Computed values

rhombohedral LaNiSi2 (R-3m) was studied in r2SCAN, where its shear modulus equals 66.6 GPa, its Young's modulus equals 168 GPa, its Poisson ratio equals 0.26, its density equals 5.78 g/cm³, its hydrostatic bulk modulus equals 115 GPa and its universal anisotropy index equals 1.5.
cubic ZrRhCuAl (F-43m) was studied in r2SCAN, where its shear modulus equals 33.4 GPa, its Young's modulus equals 93.8 GPa, its Poisson ratio equals 0.40, its density equals 7.66 g/cm³, its hydrostatic bulk modulus equals 163 GPa and its universal anisotropy index equals 0.01.
When CuInGeS4 (tetragonal) is measured, the density is 4.02 g/cm³ (directly measured). tetragonal CuInGeS4 (I-4) was studied in r2SCAN, where its shear modulus equals 22.5 GPa, its Young's modulus equals 57.7 GPa, its Poisson ratio equals 0.28, its density equals 4.02 g/cm³, its hydrostatic bulk modulus equals 43.4 GPa and its universal anisotropy index equals 1.2.
rhombohedral Ti2MnPdSb2 (R3m) was studied in r2SCAN, where its shear modulus equals 51.4 GPa, its Young's modulus equals 132 GPa, its Poisson ratio equals 0.28, its density equals 7.21 g/cm³, its hydrostatic bulk modulus equals 100 GPa and its universal anisotropy index equals 0.17.
tetragonal Ta4CrMn3 (P4/mmm) was studied in r2SCAN, where its shear modulus equals 120 GPa, its Young's modulus equals 308 GPa, its Poisson ratio equals 0.29, its density equals 13.7 g/cm³, its hydrostatic bulk modulus equals 240 GPa and its universal anisotropy index equals 0.35.
Nb2SiO (P4/mmm) was studied in r2SCAN, where its shear modulus equals 109 GPa and its Young's modulus equals 273 GPa.
Within r2SCAN, tetragonal ordered BaMgSn0.5Si0.5 (P4mm) is found to have a shear modulus of 23.9 GPa, a Young's modulus of 58.3 GPa, a Poisson ratio of 0.22, a density of 4.22 g/cm³, a hydrostatic bulk modulus of 34.4 GPa and a universal anisotropy index of 0.44.
Within r2SCAN, monoclinic CsSc(HPO4)2 (P2_1/c) is found to have a shear modulus of 28.6 GPa, a Young's modulus of 71.3 GPa, a Poisson ratio of 0.24, a density of 3.39 g/cm³, a hydrostatic bulk modulus of 45.9 GPa and a universal anisotropy index of 0.54.
hexagonal Ca6RhAg2 (P-62m) was studied in r2SCAN, where its shear modulus equals 16.1 GPa, its Young's modulus equals 41.9 GPa, its Poisson ratio equals 0.30, its density equals 3.63 g/cm³, its hydrostatic bulk modulus equals 34.8 GPa and its universal anisotropy index equals 0.57.
Within r2SCAN, Sc2MgZrO (P4/mmm) is found to have a shear modulus of 62.4 GPa, a Young's modulus of 155 GPa, a Poisson ratio of 0.24, a density of 4.10 g/cm³, a hydrostatic bulk modulus of 101 GPa and a universal anisotropy index of 0.18.
Within r²SCAN+rVV10, C5H7CdCl2N3O3 (P-1) is found to have a shear modulus of 7.5 GPa, a Young's modulus of 19.9 GPa, a Poisson ratio of 0.33, a density of 2.39 g/cm³, a hydrostatic bulk modulus of 17.2 GPa and a universal anisotropy index of 3.3.
orthorhombic Ba3Ga8 (Immm) was studied in r2SCAN, where its shear modulus equals 31.4 GPa, its Young's modulus equals 76.5 GPa, its Poisson ratio equals 0.22, its density equals 5.67 g/cm³, its hydrostatic bulk modulus equals 44.1 GPa and its universal anisotropy index equals 0.21.
In the lab, Ag2Se (P212121) shows a density of 8.19 g/cm³. Within r2SCAN, β-Ag2Se is found to have a shear modulus of 13.8 GPa, a Young's modulus of 38.8 GPa, a Poisson ratio of 0.40, a density of 8.11 g/cm³, a hydrostatic bulk modulus of 63.7 GPa and a universal anisotropy index of 0.73.
Within r2SCAN, trigonal Mg2Rh3Ge (P-3m1) is found to have a shear modulus of 87.6 GPa, a Young's modulus of 223 GPa, a Poisson ratio of 0.27, a density of 8.47 g/cm³, a hydrostatic bulk modulus of 165 GPa and a universal anisotropy index of 0.01.
monoclinic Fe2SbSe3 (Pm) was studied in r2SCAN, where its shear modulus equals 36.4 GPa, its Young's modulus equals 88.3 GPa, its Poisson ratio equals 0.21, its density equals 6.42 g/cm³, its hydrostatic bulk modulus equals 49.5 GPa and its universal anisotropy index equals 0.50.
triclinic Sr2P4O12·6H2O (P-1) was studied in r2SCAN, where its shear modulus equals 22.1 GPa, its Young's modulus equals 56.6 GPa, its Poisson ratio equals 0.28, its density equals 2.64 g/cm³, its hydrostatic bulk modulus equals 41.5 GPa and its universal anisotropy index equals 0.50.